Calculated properties

| Formula | Space group | Theory | Result |
|---|---|---|---|
| ordered Mg0.2Hg0.2Zn0.6Se | No. 160 | PET-MAD-S 1.6 (machine-learned potential) | unit-cell volume (hexagonal axes, 30 atoms) 742.9 Å³ |
| CuAgHgSnSe4 | No. 82 | DFT (PBEsol) | unit-cell volume 410.6 Å³; number of atoms in the cell 16 |
| Zn2HfO4 | No. 91 | r2SCAN0 | unit-cell volume (Z = 4) 324.0 Å³ |
| FePd6In | No. 123 | PET-OMat-S (machine-learned potential) | unit-cell volume (8 atoms) 124.4 Å³ |
| Li4SmTb3Se8 | No. 166 | DFT (r2SCAN) | unit-cell volume (hexagonal axes, 48 atoms) 1131 Å³ |
| KY(TeO3)2 | No. 62 | DFT (r2SCAN) | unit-cell volume (40 atoms) 704.4 Å³ |
| Al3As2Sb | No. 21 | PET-OMat-S+D3(BJ) (machine-learned potential) | unit-cell volume (Z = 4) 594.7 Å³ |
| BiHgOS | No. 12 | r2SCAN+rVV10 | unit-cell volume (Z = 4) 330.7 Å³ |
| Hf3Pb | No. 63 | DFT (PBEsol) | unit-cell volume (16 atoms) 344.3 Å³ |
| Dy3S4 | No. 220 | DFT (r2SCAN) | unit-cell volume 569.2 Å³; number of atoms in the cell 28; volume per atom 20.33 Å³ |
| PrNb2Ir2 | No. 139 | DFT (PBEsol) | unit-cell volume 205.5 Å³; number of formula units Z 2 |
| B1 ZrN | - | revTPSS | unit-cell volume 96.16 Å³; number of atoms in the cell 8; volume per atom 12.02 Å³ |
| YCo4B4 | No. 137 | DFT (r2SCAN) | unit-cell volume 172.8 Å³; number of atoms in the cell 18; volume per atom 9.600 Å³ |
| Zn3NiS5 | No. 4 | r2SCAN+rVV10 | unit-cell volume 323.5 Å³; number of formula units Z 2 |
| TiB12 | No. 225 | DFT (r2SCAN) | unit-cell volume (Z = 4) 395.2 Å³ |
| RuPdGa2 | Cmmm | DFT (r2SCAN) | unit-cell volume 111.7 Å³; number of formula units Z 2; volume per atom 13.96 Å³ |